| Crystal | Space group | Case | Theory | Result | experimental value |
|---|---|---|---|---|---|
| LiFe$_2$Be$_3$ | P6$_3$/mmc | - | DFT (PBE) | net magnetic moment μ 0.64 μB/atom | - |
| rock-salt LaTe | Fm-3m | at 3 GPa | DFT (PBE) | near-Fermi-level density of states (DOS, window half-width ≈ 0.2 eV) 0.677 states/eV per atom; average band velocity magnitude at E$_F$ 6.558 10⁵ m/s; polarization-averaged intraband plasma energy 5.013 eV; ρ$_{0λ}$ averaged over transport directions 13.58 10⁻¹⁶ Ω m² | - |
| Sb4Te2Se | R-3m | temperature: 300 | a constant relaxation time in LDA with spin-orbit coupling | undoped Seebeck coefficient at 300 K 10 μV K⁻¹ | - |
| clausthalite (lead(II) selenide) | - | -1.5% biaxial strain in the (111) plane | GFN1-xTB (tight binding) | E$_{strain}$ 3.084 meV/atom; ⟨σ$_∥$⟩ (tension positive) -1.219 GPa | - |
| 24H-cadmium(II) iodide | P3m1 | two-dimensional crystal, 4 layers | r²SCAN+D3(BJ) | cleaving energy 0.19 J/m² | - |
| FeSbTe | P2$_1$/c | - | hybrid DFT (HSE06) | calculated direct gap E$_g$^dir 1.07 eV | - |
| K2AgCuSe2 | P-4m2 | - | DFT (r2SCAN) | crystal density 4.59 g cm⁻³; E$_{compound}$ − E$_{competing}$ phases 85 meV/atom; cohesive energy of the solid 2.98 eV/atom | - |
| CaZn$_3$O$_4$ | P$\bar{4}$3m | - | DFT (PBEsol) | bulk modulus K 126 GPa | - |
| RbNaFeO(PO$_4$) | P2$_1$/m | - | DFT (r2SCAN) | calculated VBM–CBM gap 2.62 eV | - |
| MoFeB | Pnma | - | DFT (r2SCAN) | bulk modulus K 259 GPa | - |
| GaSb (dopant: Zn, doping density: 10^20.21/cm³, growth: 650 °C at anion share 0.3) | - | - | VASP (PBEsol) | common logarithm of the number of holes per cubic centimeter 20.21; acceptor ionisation energy 0.0105 eV; log10 of the compensating charge concentration in cm⁻³ 15.78; solute supersaturation Δμ -0.277 eV | - |
| lutetium tellurate | P2$_1$2$_1$2$_1$ | - | DFT (r2SCAN) | crystal density 8.06 g cm⁻³; E$_{compound}$ − E$_{competing}$ phases 9 meV/atom; cohesive energy of the solid 5.85 eV/atom | - |
| cubic cadmium selenide | F$\bar{4}$3m | - | AM05 | calculated E$_g$^dir 0.559 eV | band gap = 1.7 eV (sphalerite, 300 K, direct) |
| RbScHf$_2$O$_6$ | P3m1 | - | r²SCAN+rVV10 | crystal density 7.63 g cm⁻³; E$_{compound}$ − E$_{competing}$ phases 136 meV/atom; cohesive energy of the solid 6.97 eV/atom | - |
| ScSbSe$_2$Te | - | two-dimensional crystal, two layers, parallel, Te over Sb | PET-MAD-S 1.6+D3(BJ) (machine-learned potential) | interlayer binding energy of the bilayer 0.409 J/m² | - |
| BaRh$_2$C | P4/mmm | - | PBEsol with the coupling to phonons | electronic specific heat coefficient γ 4.42 mJ/(mol K²) | - |
| Pb$_2$In$_2$IBr$_5$ | P1 | - | hybrid DFT (HSE06) | calculated VBM–CBM gap 2.86 eV | - |
| BaCd | Pm-3m | - | DFT (PBEsol) | crystal density 5.801 g cm⁻³; average nearest-neighbor distance 3.594 Å; length of lattice vector a 4.150 Å; average distance from the Ba site to its 8 nearest neighbors 3.594 Å | a = 4.213 Å (B2) |
| Ru$_2$HfIn | Fm$\bar{3}$m | - | DFT (r2SCAN) | enthalpy of formation -0.49 eV/atom | - |
| AgTeAt | P4$_1$ | - | DFT (r2SCAN) | net magnetic moment μ 0.00 μB/atom | - |
| Ge$_3$Si | P$\bar{4}$m2 | -1.5% uniaxial strain along [100] | DFT (PBE) | lowest zone-center optical phonon frequency (negative if imaginary) 84.75 cm-1 | - |
| NaAgBi2S4 | C2/m | - | PBEsol, at 300 K with vibrations | mean atomic volume at T = 300 K from the PBEsol functional with lattice vibrations 22.78 A^3/atom | - |
| KLa5Ti5O18 | R3 | - | DD-RSH-CAM with spin-orbit coupling | calculated lowest direct band-to-band transition energy minus band gap in DD-RSH-CAM 0.07 eV | - |
| CuTe | Cmcm | - | DFT (r2SCAN) | net magnetic moment μ 0.00 μB/atom | - |